Computed values

Al₄Zn₂Ca (Cmmm, no. 65) by r2SCAN → unit cell volume (14 atoms) 255.5 Å³, volume per atom 18.25 Å³
TlYLi (P6₃/mmc, no. 194) by r2SCAN → volume of the unit cell (12 atoms) 284.5 Å³
Mg₄TeS₃ (P4̄3m, no. 215) by PBEsol → volume of the unit cell 199.5 Å³, number of formula units Z 1
Cs2HfF4Cl2 (C2/m) by PBEsol → unit cell volume (Z = 2) 443.2 Å³